{"formula": "BCF₄Y₄", "sg": "#164", "xc": "r²SCAN", "cell volume V (Z = 1) [Å³]": 152.7, "volume per atom [Å³]": 15.27}
{"formula": "sodium gallium selenide Na₃GaSe₃", "sg": "#14", "xc": "r²SCAN+rVV10", "volume of the conventional unit cell (Z = 4) [Å³]": 694.7, "volume per atom [Å³]": 24.81}
{"formula": "barium germanide Ba₆Ge₂₅", "sg": "#213", "xc": "GGA-PBE", "unit cell volume [Å³]": 3235, "number of formula units Z": 4}
{"formula": "VAs", "sg": "Cmcm", "xc": "r²SCAN", "unit cell volume (Z = 12) [Å³]": 355.7}
{"formula": "dicalcium cuprate", "sg": "#71", "xc": "RPBE", "conventional cell volume [Å³]": 159.5, "number of atoms in the cell": 12}
{"formula": "InN", "sg": "F-43m", "xc": "SCAN0", "cell volume V (Z = 4) [Å³]": 121.7}
{"formula": "lithium magnesium copper antimonide Li₁₅Mg₆Cu₁₅Sb₄", "sg": "#166", "xc": "GGA-PBEsol", "conventional cell volume (hexagonal axes) [Å³]": 1874, "number of formula units Z": 3}
{"formula": "In-Al compound InAl₈", "sg": "#139", "xc": "r²SCAN", "cell volume [Å³]": 306.4, "number of formula units Z": 2}
{"formula": "Cs-Pt-Hg compound Cs₂PtHg", "sg": "#225", "xc": "r²SCAN", "conventional cell volume [Å³]": 595.7, "number of formula units Z": 4}
{"formula": "TaMoGe2Si2", "sg": "C2/m", "xc": "HSE06", "conventional cell volume (Z = 2) [Å³]": 175.7}
{"formula": "O₈SiTi₃", "sg": "#14", "xc": "HSE06", "unit cell volume (24 atoms) [Å³]": 231.4}
{"formula": "rubidium molybdenum fluoride RbMoF₃", "sg": "#139", "xc": "GGA-PBE", "cell volume (20 atoms) [Å³]": 384.6}